First-principles data

Formula & Space group & Theory & Unit-cell volume (16 atoms) [Å³] \\
\hline
CaAgO$_{2}$ & #67 & PBE+D4 & 215.0 \\